Calculated properties

We ran r²SCAN+D3(BJ) on C28H26N4S4 in P-1, no. 2 (at 3 GPa) and found that its maximum distance from S to its first-shell neighbors is 1.747 Å and its relative volume change is -14.52 %.